First-principles data

formula; symmetry; theory; remark; result
Hg2Zn2SeTe3; No. 156; r2SCAN; -; "conventional cell volume 243.9 Å³; number of atoms in the cell 8; volume per atom 30.49 Å³"
spinel ZnGa2O4; Fd-3m; r2SCAN; -; conventional cell volume (Z = 8) 577.9 Å³
Rb3BAs2; C2/c; SevenNet-0 (machine-learned potential); doubtful: it relaxed to a cell whose proportions differ from the given one's by over 8%; "conventional cell volume 879.8 Å³; number of formula units Z 4; volume per atom 36.66 Å³"
MoCd3; No. 221; PET-OMat-S (machine-learned potential); -; "conventional cell volume 76.22 Å³; number of formula units Z 1"
SrAs2V2O8; No. 148; PBE+U; -; "conventional cell volume (hexagonal axes) 517.1 Å³; number of formula units Z 3"
MgIn2SnO6; No. 187; PBE; -; conventional cell volume (Z = 1) 131.3 Å³
L10 PdPt; -; LAK; -; conventional cell volume (Z = 1) 32.15 Å³
monoclinic WP2; -; r2SCAN+SOC; -; conventional cell volume (Z = 4) 176.4 Å³
HfTi3CN3; No. 221; PBEsol; -; "conventional cell volume 80.31 Å³; number of atoms in the cell 8"
BaSrCd2; Fm-3m; LDA; -; "conventional cell volume 511.6 Å³; number of formula units Z 4"
ScNbSi2; No. 38; PBE; -; "conventional cell volume 134.9 Å³; number of atoms in the cell 8"
NdZn3V4O12; No. 204; r2SCAN; -; "conventional cell volume 405.2 Å³; number of atoms in the cell 40; volume per atom 10.13 Å³"
Co2Ni3Al3; Amm2; BEEF-vdW; -; "conventional cell volume 187.8 Å³; number of atoms in the cell 16"
AlTaC2; No. 123; PBEsol; -; conventional cell volume (4 atoms) 41.44 Å³
Y6N5F; No. 12; PBEsol; -; conventional cell volume (24 atoms) 344.2 Å³
CaPdAgSn2; No. 5; r2SCAN; -; "conventional cell volume 715.8 Å³; number of atoms in the cell 30; volume per atom 23.86 Å³"
CuS; No. 131; PET-MAD-S 1.6 (machine-learned potential); -; "conventional cell volume 70.64 Å³; number of formula units Z 2; volume per atom 17.66 Å³"
BaAg6O8; Fm-3m; r2SCAN; -; "conventional cell volume (60 atoms) 1040 Å³; volume per atom 17.34 Å³"
SnBrF; No. 62; r2SCAN+rVV10; -; "conventional cell volume 322.1 Å³; number of formula units Z 4; volume per atom 26.84 Å³"
ZrMnGe; No. 62; r2SCAN; -; conventional cell volume (12 atoms) 204.7 Å³
SnGeO4; No. 65; SevenNet-0+D3(BJ) (machine-learned potential); -; "conventional cell volume (12 atoms) 131.7 Å³; volume per atom 10.97 Å³"
Mn3Zn5O8; No. 8; PBE+U; -; "conventional cell volume 416.3 Å³; number of atoms in the cell 32"
rutile-type OsO2; -; PET-OMAD-S (machine-learned potential); -; "conventional cell volume 63.08 Å³; number of formula units Z 2"
Cd2Hg2SeTe3; No. 8; r2SCAN; -; "conventional cell volume 542.1 Å³; number of formula units Z 2"